First-principles data

formula; symmetry; functional; result
K2AgFeH6; P4/mmm; PET-OMat-S (machine-learned potential); "cell volume 123.2 Å³; number of atoms in the cell 10; volume per atom 12.32 Å³"
Ba11As4Se5; C2; r2SCAN; "unit cell volume 2912 Å³; number of formula units Z 4"
Cu2FeO4; I41/amd; r2SCAN; "conventional cell volume 282.5 Å³; number of formula units Z 4"
lapieite (CuNiSbS3); -; PBEsol; "volume of the unit cell (24 atoms) 427.5 Å³; volume per atom 17.81 Å³"
β-Co2As2O7; C2/m; r2SCAN; "volume of the unit cell 260.4 Å³; number of atoms in the cell 22"
ScPd6Pb2; P-62m, #189; SCAN+rVV10; "unit cell volume (9 atoms) 155.7 Å³; volume per atom 17.30 Å³"
ZnSiO3; Pnma, #62; PBEsol; cell volume V (Z = 4) 166.4 Å³
Ba2BiTaO6; R-3, #148; r2SCAN; "volume of the unit cell (hexagonal axes) 473.7 Å³; number of formula units Z 3"
SbAlO3; R3m, #160; HSE06; cell volume V (hexagonal axes, 15 atoms) 170.3 Å³
Sc4As3S; Cmmm, #65; r2SCAN; unit-cell volume (Z = 2) 317.1 Å³
Pd5Ag2S; I4mm, #107; PBEsol; cell volume (16 atoms) 247.0 Å³
KBrF2; R-3m, #166; PBE; "unit cell volume (hexagonal axes) 305.9 Å³; number of atoms in the cell 12"
Cr3Pd; Pm-3n, #223; PBEsol; "conventional cell volume 97.13 Å³; number of atoms in the cell 8"
Cs2TeI4; I4/mmm, #139; SCAN+rVV10; unit cell volume (14 atoms) 716.2 Å³
TaTiSi2; Cmmm, #65; LDA; "unit cell volume 116.8 Å³; number of atoms in the cell 8"
wurtzite MgTe; P6_3mc, #186; PET-OMAD-S (machine-learned potential); "unit-cell volume (Z = 2) 133.3 Å³; volume per atom 33.34 Å³"
RbCa2Cl5; Immm; SCAN+rVV10; "volume of the conventional unit cell (Z = 2) 423.7 Å³; volume per atom 26.48 Å³"
Ga2B4N3As3; Amm2, #38; rVV10; "unit-cell volume 377.3 Å³; number of formula units Z 2"
cubic CsCdBr3; -; r2SCAN+rVV10; "volume of the conventional unit cell (5 atoms) 165.8 Å³; volume per atom 33.16 Å³"
wolframite-type NiWO4; -; r2SCAN; unit cell volume (12 atoms) 127.2 Å³
MnCo; Pmma, #51; PET-OMat-S (machine-learned potential); unit cell volume (4 atoms) 41.54 Å³
(BrOF2)(AsF6); Pna2_1, #33; r2SCAN+rVV10; cell volume (Z = 4) 610.3 Å³
Sc2O3; Pbcn; HSE06; "conventional cell volume 225.0 Å³; number of formula units Z 4; volume per atom 11.25 Å³"
fcc La; Fm-3m, #225; r2SCAN; "cell volume V (4 atoms) 148.7 Å³; volume per atom 37.16 Å³"